At the r2SCAN+rVV10 level, KS<sub>2</sub> (I-42d) shows a nearest-neighbour spacing d(S–S) of 2.07 Å and a minimum K–S interatomic distance of 3.06 Å. According to HSE06, La3YGe2C (Immm) has a computed E<sub>gap</sub> of 0.00 eV.